DFT results

- BiSc<sub>6</sub>O<sub>12</sub> in R-3, #148: DFT-r2SCAN root-mean-square displacement of Bi along one axis at 298 K 0.060 Å, root-mean-square displacement of Sc along one axis at 298 K 0.078 Å, root-mean-square displacement of O along one axis at 298 K 0.090 Å
- CaMg<sub>4</sub>Pd in Pmma, #51: DFT-r2SCAN mean Bader charge on calcium atoms 1.29 e, mean Bader charge on magnesium atoms 0.73 e, mean Bader charge on palladium atoms -4.20 e
- Ta<sub>5</sub>Mo<sub>4</sub>Ir in P4/mmm, #123: DFT-r2SCAN hyperbolic bandwidth 0.00 eV, average interband contribution to Im(ε) in the 800–2500 nm range 58
- Na4Al3Si3O12Cl in P-43n, at 600 K: DFT-r2SCAN median mean free path of heat carriers 41 nm, median group velocity v<sub>g</sub> of the heat carriers 3.2 km/s, median relaxation time τ of the heat carriers 8.0 ps
- SrPtAs<sub>2</sub>O<sub>5</sub> in C2/c, #15: r2SCAN+rVV10 mean atomic volume 15.4 Å³/atom
- non-crystalline silicon boron oxide (B/(Si+B) = 0.09): r2SCAN+rVV10 (remark: a learned potential made the glass; the cells have voids) isochoric specific heat capacity from harmonic phonons at 100 K 0.262 J/g·K, isochoric specific heat capacity from harmonic phonons at 150 K 0.412 J/g·K, isochoric specific heat capacity from harmonic phonons at 200 K 0.540 J/g·K, isochoric specific heat capacity from harmonic phonons at 250 K 0.648 J/g·K, isochoric specific heat capacity from harmonic phonons at room temperature 0.740 J/g·K, isochoric specific heat capacity from harmonic phonons at 400 K 0.884 J/g·K
- Au<sub>3</sub>P<sub>11</sub> in Cm, #8, electron transport: r2SCAN with spin–orbit coupling (remark: The undoped crystal's own electrons and holes change the coefficient by 10 μV/K or more up to 10¹⁸ per cm³ at 600 K and up to 10¹⁹ at 900 K, and the second set's often at heavier doping and lower temperature too. Those values hang on the gap, and on giving electrons and holes the same relaxation time. r2SCAN usually makes a gap too narrow. HSE06 gives these bands a gap of 1.06 eV) thermopower at 900 K for a doping level of 1e+18 cm⁻³ -45 μV/K, thermopower at 900 K for a doping level of 1e+19 cm⁻³ -449 μV/K, thermopower at 900 K for a doping level of 1e+20 cm⁻³ -296 μV/K, thermopower at 900 K for a doping level of 1e+21 cm⁻³ -114 μV/K
- YMn₄Am₃O₁₂ in Pm, #6: r2SCAN+U abs(m<sub>spin</sub>) on Mn (SOC) 3.34 μ_B, abs(m<sub>spin</sub>) on Am (SOC) 5.17 μ_B, total spin magnetization with SOC 1.27 μB per formula unit